Computed values

Al2GaIn3Sb6 in P31m, No. 157 | SevenNet-0 (machine-learned potential) | unit cell volume: 399.4 Å³ | number of atoms in the cell: 12
CsLi2NbS4 in I-42m, No. 121 | r2SCAN | unit cell volume: 422.7 Å³ | number of formula units Z: 2